First-principles data

Formula & Space group & Method & DOS at the Fermi level (SOC included) [per eV per atom] \\
\hline
Au$_2$Rh$_2$V & I4/mmm & r2SCAN meta-GGA & 0.69 \\